formula; symmetry; case; theory; maximum distance from V to its first-shell neighbors [Å]; mean transverse normal strain [%]
VP₂ (vanadium diphosphide); C2/m, no. 12; [001] axis strained uniaxially by -1.6%; r2SCAN meta-GGA; 3.122; 0.290